Q: What does PBE give for HfZrCN (space group P4/mmm, No. 123) (remark: without LO-TO splitting)?
A: The ω$_{max}$(Γ) is 537 1/cm.

Q: What does r²SCAN give for RhCu3Al4 (space group Im-3m)?
A: The volumetric mass density is 6.41 g/cm³, the formation energy with respect to competing phases is 24 meV atom⁻¹, the atomisation energy per atom is 4.41 eV per atom and the DOS(E$_{F}$) is 0.21 per eV per atom.